DFT results

r²SCAN+U run on orthorhombic K₂MnO₄ (potassium manganese oxide) [#62] finished: effective mass of electrons along the crystallographic b axis = 2.9 m_e, me* along a = 5.0 m_e, c-axis electron effective mass = 7.6 m_e
r2SCAN run on monoclinic K₂P₂O₅F₂ [#15] finished: effective mass of electrons at an angle of 3° to [101] = 0.52 m_e, effective mass of electrons along the crystallographic b axis = 0.57 m_e, effective mass of electrons at an angle of 27° to [101̄] = 0.61 m_e
r2SCAN run on triclinic Hf₂ON₂ [#1] finished: effective mass of electrons at an angle of 18° to [101] = 0.64 m_e, effective electron mass at 22° to the a direction = 0.67 m_e, electron effective mass at 17° from the normal to the ac plane = 0.73 m_e
r²SCAN+U run on tetragonal RbBa₂Ni₂F₁₁ (rubidium barium nickel fluoride) [#139] finished: effective mass of electrons in the (001) plane = 4.7 m_e
r²SCAN+rVV10 run on orthorhombic ordered RbI₀.₈Br₀.₂ [#71] finished: effective mass of electrons along the crystallographic b axis = 0.35 m_e, c-axis electron effective mass = 0.35 m_e, me* along a = 0.36 m_e
r²SCAN+U run on orthorhombic Y₂VO₅ (yttrium vanadium oxide) [#19] finished: me* along a = 2.2 m_e
r²SCAN+rVV10 run on orthorhombic RaAl₂S₄ (radium aluminum sulfide) [#66] finished: me* along a = 0.47 m_e, effective mass of electrons along the crystallographic b axis = 0.60 m_e, c-axis electron effective mass = 1.6 m_e
r²SCAN+rVV10 run on tetragonal CdSe (cadmium selenide) [#87] finished: effective mass of electrons in the (001) plane = 0.17 m_e, c-axis electron effective mass = 0.16 m_e [experiment: CdSe (wurtzite, P63mc): electron mass 0.13 m_e (in the basal plane, exciton Zeeman spectra), electron mass 0.13 m_e (along c)]
r²SCAN+rVV10 run on orthorhombic Tl₃Cd₂I₇ (thallium cadmium iodide) [#55] finished: c-axis electron effective mass = 0.25 m_e, effective mass of electrons along the crystallographic b axis = 0.32 m_e, me* along a = 0.34 m_e
r²SCAN+U run on Ba2FeWO6 [R-3m] finished: effective mass of electrons in the (001) plane = 2.6 m_e, c-axis electron effective mass = 23 m_e
r²SCAN+rVV10 run on monoclinic HgPb₂S₂I₂ [#12] finished: electron effective mass m* along a direction tilted 18° from the reciprocal axis a* = 0.31 m_e, effective mass of electrons along the crystallographic b axis = 0.41 m_e, electron effective mass at 18° from the c axis = 0.54 m_e
r²SCAN+rVV10 run on monoclinic Ca₂SbBr [#15] finished: electron effective mass at 11° from the normal to the ab plane = 0.39 m_e, effective mass of electrons along the crystallographic b axis = 0.44 m_e, effective electron mass at 11° to the a direction = 0.47 m_e
r2SCAN run on monoclinic Na₃MoN₃ (sodium molybdenum nitride) [#9] finished: electron effective mass perpendicular to the bc plane = 0.44 m_e, effective mass of electrons along the crystallographic b axis = 1.5 m_e, c-axis electron effective mass = 1.7 m_e
r²SCAN+rVV10 run on Sr4N2Te [Cmcm] finished: effective mass of electrons along the crystallographic b axis = 0.38 m_e, me* along a = 0.40 m_e, c-axis electron effective mass = 0.43 m_e
r²SCAN+rVV10 run on monoclinic ThRbTe₂Cl [#11] finished: effective mass of electrons along the crystallographic b axis = 0.43 m_e, c-axis electron effective mass = 0.96 m_e
r²SCAN+U+rVV10 run on monoclinic CrO₅As [#14] finished: electron effective mass at 18° from the c axis = 3.9 m_e, electron effective mass m* along a direction tilted 18° from the reciprocal axis a* = 7.3 m_e, effective mass of electrons along the crystallographic b axis = 20 m_e